Simulation summary

compound	space group	theory	result
BaBi$_5$	C2/m	PBEsol	cell volume V (12 atoms) 399.3 Å³
ZrTaMn2	Cmmm	SevenNet-l3i5 (machine-learned potential)	cell volume V (8 atoms) 125.2 Å³
In$_2$ZnSnSe$_4$	I-42m	AM05	cell volume V 413.2 Å³; number of formula units Z 2; volume per atom 25.83 Å³
Sn$_5$W$_8$O$_{22}$	P6$_3$/m	r2SCAN+U	cell volume V 966.7 Å³; number of atoms in the cell 70; volume per atom 13.81 Å³